crystal  space group  functional  result
NiInSb  F4̄3m, cubic  r2SCAN meta-GGA  states at Fermi level with spin-orbit coupling 0.34 per eV per atom
C₄H₃BrN₂  P2₁/c, monoclinic  r2SCAN+rVV10  electrons per atom (filled shells, Br 4p) 5.0; band centre from the valence band top (filled shells, Br 4p) -2.25 eV